Simulation summary

At the GGA-PBEsol level, GaSi2Ge (R3m) shows a directionally averaged resistivity–mean free path product of 7.387 10⁻¹⁶ Ω m², a basal-plane resistivity scaling figure of merit (ρ0λ) of 10.18 10⁻¹⁶ Ω m², a product of resistivity and electron mean free path along the c direction of 4.770 10⁻¹⁶ Ω m², a ν (Hill average) of 0.375, a longitudinal sound speed in the polycrystalline material of 4.808 km s⁻¹ and a S-wave velocity of the polycrystalline material of 2.150 km s⁻¹.

According to r²SCAN, the (210) surface of Co3NiAlSi3 (P1) (no spin) has a surface energy of 2.15 J/m2.

According to r²SCAN, PuMn2Si2 (No. 139) has a dNN(Si–Si) of 2.37 Å, a closest Mn–Si contact distance of 2.47 Å and a closest Pu–Si contact distance of 3.08 Å.

At the r²SCAN level, La2Ga2Sn (Cmcm) shows a magnetization M of 0.00 μB per atom.

According to HSE, V on Ca's site in CaV2O6 (C2/m) has an acceptor ionization energy (0/-) of 3.70 eV and a (0/-) defect level below the bottom of the conduction band of 0.81 eV.

At the GGA-PBEsol level, MgAuCd (No. 216) shows an incompressibility of 69 GPa.

At the r2SCAN+rVV10 level, Ni3GeS5 (No. 11) shows a theoretical density of 4.66 g/cm3, an energy relative to competing phases of 7 meV atom⁻¹ and a cohesive energy of 4.27 eV atom⁻¹.

At the r²SCAN level, Sr2SmSbO6 (No. 14) (at 600 K) shows a lattice thermal conductivity κL in the a direction of 1.7 W/mK, a phonon thermal conductivity along b of 1.6 W/mK and a c-axis phonon thermal conductivity kph of 1.6 W/mK.